[HSE06 with spin–orbit coupling] clinopyroxene CaMgGe2O6, electron transport: thermopower at 900 K for a doping level of 1e+18 cm⁻³ = -522 μV/K, thermopower at 900 K for a doping level of 1e+19 cm⁻³ = -325 μV/K, thermopower at 900 K for a doping level of 1e+20 cm⁻³ = -146 μV/K
[r2SCAN meta-GGA] hexagonal iridium trioxide (IrO3) (space group P6322): mean atomic volume = 10 Å^3/atom
[Meep, on r2SCAN] monoclinic Sr3MgPd (space group Cm): dense-line contrast of the mask = 96.5 %, mask's best-focus shift between two pitches = 19.1 nm
[r2SCAN with HSE06 band edges] monoclinic dysprosium iodate (Dy(IO3)3) (space group P21/c), Mg_Dy (remark: further charges may be stable): zero-phonon line energy E_ZPL for capture of an electron by the defect with charge 0 = 3.62 eV, Franck-Condon shift d_FC for capture of an electron by a center of charge 0 = 1.49 eV, average vibrational quantum for electron capture by a centre of charge 0 = 45 meV, lower bound on the Huang–Rhys factor S for electron capture in charge state 0 = 33.2, classical CC-diagram barrier to nonradiative electron trapping by a defect of charge 0 = 0.76 eV, E_em (radiative e⁻ capture, initial charge 0) = 2.13 eV
[HSE06 hybrid DFT] Tl3Y2NpTe6 (space group C2/m): calculated min. direct gap = 1.73 eV
[r2SCAN+rVV10] C12H16Cl4N2O6Pd (space group P-1): shear modulus = 6.8 GPa, tensile modulus = 18.2 GPa, Poisson's coefficient ν = 0.34, crystal density = 2.01 g/cm^3, incompressibility K = 15.2 GPa, universal anisotropic index = 7.7
[r2SCAN+rVV10] Lu(0001) (P63/mmc)/WS2(0001) (P63/mmc) (remark: this method failed a lab check: work of separation): work per unit area to separate the interface into two free surfaces = 1.53 J/m²
[r2SCAN+U] LiCa3FeO6 (space group R-3c): mean atomic volume = 11 Å^3/atom
[GW (G0W0 from r2SCAN)] rhombohedral RbSrCl3 (space group R-3): calculated band gap = 8.3 eV
[r2SCAN meta-GGA] Cu2HgSnS4 (space group I-42m), Mg substituting for Cu, 1 in 8: a = 5.645 angstrom, c-axis lattice parameter = 10.98 angstrom, average distance from the dopant site to its 4 nearest neighbors = 2.451 angstrom, atomic volume change ΔΩ/Ω_0 = 2.558 %
[PET-OMAD-S+D3(BJ) (machine-learned potential)] monoclinic CaP4 (space group P21/c): Voigt–Reuss–Hill shear modulus = 21.74 GPa, VRH-averaged elastic modulus E = 57.42 GPa, ν_H = 0.321, speed of sound (longitudinal, polycrystalline) = 5.702 km s⁻¹, polycrystalline shear wave velocity = 2.931 km s⁻¹, Debye temperature Θ_D from the average sound velocity = 351.4 K
[r2SCAN meta-GGA] tetragonal BaMg2AuGa (space group I4mm): worst-axis resistivity scaling figure of merit ρ_0 × λ = 17.8 ×10⁻¹⁶ Ω m²
[r2SCAN meta-GGA] trigonal Hf3TaAl2C2 (space group P3m1): mean atomic volume = 16 Å^3/atom
[r2SCAN meta-GGA] monoclinic dinickel boride (Ni2B) (space group C2/m): worst-axis resistivity scaling figure of merit ρ_0 × λ = 13.6 ×10⁻¹⁶ Ω m²
[r2SCAN meta-GGA] KYCu2P2 (space group P-3m1): interband contribution to ε_2 at 0.5 eV = 0.08, interband contribution to ε_2 at 0.75 eV = 0.46, interband contribution to ε_2 at 1 eV = 0.70, interband contribution to ε_2 at 1.25 eV = 0.02, interband contribution to ε_2 at 1.5 eV = 0.88, interband contribution to ε_2 at 2 eV = 16
[r2SCAN meta-GGA] rhombohedral Tl4MnSnF12 (space group R-3m), (0001) plane strained biaxially by -1%: hole conductivity effective mass (directional harmonic mean) = 2.126 m_0, highest spin moment of any atom = 2.765 Bohr magnetons, strain energy = 0.577 meV per atom, mean in-plane stress (negative in compression) = -0.321 GPa